Simulation summary

When IrV2O7 (space group Pnma) is calculated with r2SCAN+rVV10, the net magnetic moment is 0.0 μB/atom. When EuCdGeSe4 (space group Ama2) is calculated with LAK (remark: in its own antiferromagnetic order), the net magnetic moment is 0.0 μB/atom. We ran r2SCAN meta-GGA on HfTa3Fe5Sb4 (space group R3m) and found that its net magnetic moment is 0.2 μB/atom. We ran r2SCAN+rVV10 on ordered As4Se0.5S2.5 (space group P1) and found that its net magnetic moment is 0.0 μB/atom. We ran r2SCAN+U on β-bismuth ferrite (space group Pnma) and found that its net magnetic moment is 0.0 μB/atom. As measured, BiFeO3 (perovskite) has a saturation moment per atom of 0.01 μB (in a saturating field, 5 K, weak ferromagnetism of canted antiferromagnet, epitaxial film, SQUID magnetometry). We ran HSE06 hybrid DFT on MnH2 (space group I4/mmm) (at 15 GPa) (remark: not the ground state) and found that its net magnetic moment is 0.0 μB/atom. We ran r2SCAN meta-GGA on SrLa (space group P2/c) and found that its net magnetic moment is 0.0 μB/atom. When Ti3WAl (space group C2/m) is calculated with r2SCAN meta-GGA, the net magnetic moment is 0.2 μB/atom. When Ga6Se (space group Cmcm) is calculated with r2SCAN meta-GGA, the net magnetic moment is 0.0 μB/atom. We ran r2SCAN meta-GGA on BaAg2Te2 (space group Pnma) and found that its net magnetic moment is 0.0 μB/atom. When Cu2Mo2O5 (space group P-1) is calculated with r2SCAN meta-GGA, the net magnetic moment is 0.0 μB/atom. When NaFeO3 (space group R-3) is calculated with r2SCAN+U, the net magnetic moment is 0.0 μB/atom.